First-principles data

r2SCAN predicts that NbCaLi (space group P4/nmm, tetragonal) has a volume of the unit cell of 457.2 Å³ and a number of formula units Z of 6.

SCAN predicts that zinc-blende CdS (space group F-43m) has a volume of the unit cell of 201.2 Å³, a number of atoms in the cell of 8 and a volume per atom of 25.15 Å³.

r²SCAN+U predicts that ZnNi2O4 (space group I41/a) has a volume of the unit cell (28 atoms) of 275.2 Å³.

PBEsol predicts that CuTa5 (space group P4/mmm, tetragonal) has a volume of the unit cell (6 atoms) of 99.87 Å³.

r²SCAN+rVV10 gives Tl2ThI4Cl2 (space group C2/m) a volume of the unit cell of 686.7 Å³ and a number of formula units Z of 2.

vdW-DF-cx gives CrLiS2 (space group P-3m1, trigonal) (remark: not the ground state) a volume of the unit cell (4 atoms) of 62.34 Å³.

PBEsol gives SrNa2O2 (space group P-3m1, trigonal) a volume of the unit cell of 75.25 Å³ and a number of atoms in the cell of 5.

MACE-MPA-0 (machine-learned potential) predicts that Zn2SnBe2Te5 (space group Imm2, orthorhombic) has a volume of the unit cell of 583.3 Å³, a number of atoms in the cell of 20 and a volume per atom of 29.17 Å³.

r²SCAN+rVV10 gives GaPBr (space group P-3m1) a volume of the unit cell of 148.9 Å³ and a number of atoms in the cell of 6.

LDA gives ZnGeSe2 (space group R3m, rhombohedral) a volume of the unit cell (hexagonal axes, Z = 3) of 271.0 Å³ and a volume per atom of 22.58 Å³.

r²SCAN+U gives V4MgO5 (space group R3m, rhombohedral) a volume of the unit cell (hexagonal axes, Z = 6) of 595.2 Å³.

r2SCAN predicts that Nb2N (space group P4_2/mnm, tetragonal) has a volume of the unit cell of 82.12 Å³ and a number of atoms in the cell of 6.

r2SCAN gives TiNa2F6 (space group P321, trigonal) a volume of the unit cell (Z = 3) of 369.4 Å³.

OFR2 gives TiS (space group P63/mmc) a volume of the unit cell (4 atoms) of 58.35 Å³.

r2SCAN predicts that VFeCoO4 (space group Imma, orthorhombic) has a volume of the unit cell (28 atoms) of 292.9 Å³.

SG4 gives Al2ZnSiN4 (space group I-42m, tetragonal) a volume of the unit cell (16 atoms) of 164.6 Å³ and a volume per atom of 10.29 Å³.